First-principles data

- NiPdPtIn (F-43m, cubic): r2SCAN meta-GGA spectral reflectance R(λ) at 450 nm 52 %, spectral reflectance R(λ) at 550 nm 54 %, spectral reflectance R(λ) at 633 nm 49 %, spectral reflectance R(λ) at 650 nm 51 %
- Ni2Rh (Cmcm, orthorhombic): r2SCAN meta-GGA spectral reflectance R(λ) at 450 nm 70 %, spectral reflectance R(λ) at 550 nm 70 %, spectral reflectance R(λ) at 633 nm 70 %, spectral reflectance R(λ) at 650 nm 70 %
- CoSbTe (Pmn21): r2SCAN meta-GGA spectral reflectance R(λ) at 450 nm 53 %, spectral reflectance R(λ) at 550 nm 52 %, spectral reflectance R(λ) at 633 nm 52 %, spectral reflectance R(λ) at 650 nm 52 %
- MgCoRhGa (F-43m, cubic): r2SCAN meta-GGA spectral reflectance R(λ) at 450 nm 52 %, spectral reflectance R(λ) at 550 nm 62 %, spectral reflectance R(λ) at 633 nm 64 %, spectral reflectance R(λ) at 650 nm 64 %
- ErCu2Si2 (I4/mmm): r2SCAN meta-GGA spectral reflectance R(λ) at 450 nm 47 %, spectral reflectance R(λ) at 550 nm 46 %, spectral reflectance R(λ) at 633 nm 54 %, spectral reflectance R(λ) at 650 nm 54 %
- Mg4NiGa3 (Pmm2): r2SCAN meta-GGA spectral reflectance R(λ) at 450 nm 68 %, spectral reflectance R(λ) at 550 nm 63 %, spectral reflectance R(λ) at 633 nm 67 %, spectral reflectance R(λ) at 650 nm 68 %
- Co3Ir (Pmmm, orthorhombic): r2SCAN meta-GGA spectral reflectance R(λ) at 450 nm 59 %, spectral reflectance R(λ) at 550 nm 62 %, spectral reflectance R(λ) at 633 nm 64 %, spectral reflectance R(λ) at 650 nm 64 %
- LaSc3Ni8 (P3m1): r2SCAN meta-GGA spectral reflectance R(λ) at 450 nm 58 %, spectral reflectance R(λ) at 550 nm 61 %, spectral reflectance R(λ) at 633 nm 61 %, spectral reflectance R(λ) at 650 nm 61 %
- Ca2Ir2AlSn3 (Cm, monoclinic): r2SCAN meta-GGA spectral reflectance R(λ) at 450 nm 42 %, spectral reflectance R(λ) at 550 nm 46 %, spectral reflectance R(λ) at 633 nm 48 %, spectral reflectance R(λ) at 650 nm 50 %
- Nb4GeC2P (P-6m2, hexagonal): r2SCAN meta-GGA spectral reflectance R(λ) at 450 nm 49 %, spectral reflectance R(λ) at 550 nm 54 %, spectral reflectance R(λ) at 633 nm 53 %, spectral reflectance R(λ) at 650 nm 54 %
- Hf2GaAl3 (R-3m, rhombohedral): r2SCAN meta-GGA spectral reflectance R(λ) at 450 nm 58 %, spectral reflectance R(λ) at 550 nm 56 %, spectral reflectance R(λ) at 633 nm 59 %, spectral reflectance R(λ) at 650 nm 59 %
- BaMnGe (P4/nmm, tetragonal): r2SCAN meta-GGA spectral reflectance R(λ) at 450 nm 42 %, spectral reflectance R(λ) at 550 nm 47 %, spectral reflectance R(λ) at 633 nm 44 %, spectral reflectance R(λ) at 650 nm 43 %
- Na2Au3Si2 (C2/m, monoclinic): r2SCAN meta-GGA spectral reflectance R(λ) at 450 nm 48 %, spectral reflectance R(λ) at 550 nm 48 %, spectral reflectance R(λ) at 633 nm 50 %, spectral reflectance R(λ) at 650 nm 50 %
- TiWP (P-62m, hexagonal): r2SCAN meta-GGA spectral reflectance R(λ) at 450 nm 55 %, spectral reflectance R(λ) at 550 nm 60 %, spectral reflectance R(λ) at 633 nm 56 %, spectral reflectance R(λ) at 650 nm 55 %
- YPdGa2Al (I-4m2, tetragonal): r2SCAN meta-GGA spectral reflectance R(λ) at 450 nm 45 %, spectral reflectance R(λ) at 550 nm 46 %, spectral reflectance R(λ) at 633 nm 50 %, spectral reflectance R(λ) at 650 nm 51 %
- CaCu4Si3 (P4/mmm, tetragonal): r2SCAN meta-GGA spectral reflectance R(λ) at 450 nm 20 %, spectral reflectance R(λ) at 550 nm 55 %, spectral reflectance R(λ) at 633 nm 69 %, spectral reflectance R(λ) at 650 nm 71 %
- Rh3SnB (R-3m, rhombohedral): r2SCAN meta-GGA spectral reflectance R(λ) at 450 nm 63 %, spectral reflectance R(λ) at 550 nm 59 %, spectral reflectance R(λ) at 633 nm 60 %, spectral reflectance R(λ) at 650 nm 61 %
- Zr3Ni2RuGa3 (P-62m, hexagonal): r2SCAN meta-GGA spectral reflectance R(λ) at 450 nm 53 %, spectral reflectance R(λ) at 550 nm 51 %, spectral reflectance R(λ) at 633 nm 48 %, spectral reflectance R(λ) at 650 nm 48 %
- Y4SbAsS2 (P2/m): r2SCAN meta-GGA spectral reflectance R(λ) at 450 nm 28 %, spectral reflectance R(λ) at 550 nm 24 %, spectral reflectance R(λ) at 633 nm 22 %, spectral reflectance R(λ) at 650 nm 21 %
- Ca2Cu3Ga5 (P-4m2, tetragonal): r2SCAN meta-GGA spectral reflectance R(λ) at 450 nm 62 %, spectral reflectance R(λ) at 550 nm 63 %, spectral reflectance R(λ) at 633 nm 64 %, spectral reflectance R(λ) at 650 nm 65 %
- PtCu5 (Cm, monoclinic): r2SCAN meta-GGA spectral reflectance R(λ) at 450 nm 58 %, spectral reflectance R(λ) at 550 nm 66 %, spectral reflectance R(λ) at 633 nm 67 %, spectral reflectance R(λ) at 650 nm 66 %
- EuGa2Al2 (I4/mmm, tetragonal): r2SCAN meta-GGA spectral reflectance R(λ) at 450 nm 59 %, spectral reflectance R(λ) at 550 nm 55 %, spectral reflectance R(λ) at 633 nm 50 %, spectral reflectance R(λ) at 650 nm 50 %
- Sc4MgIr2Cu (R-3m): r2SCAN meta-GGA spectral reflectance R(λ) at 450 nm 38 %, spectral reflectance R(λ) at 550 nm 38 %, spectral reflectance R(λ) at 633 nm 42 %, spectral reflectance R(λ) at 650 nm 42 %
- HfCoNiGa (F-43m, cubic): r2SCAN meta-GGA spectral reflectance R(λ) at 450 nm 36 %, spectral reflectance R(λ) at 550 nm 57 %, spectral reflectance R(λ) at 633 nm 58 %, spectral reflectance R(λ) at 650 nm 57 %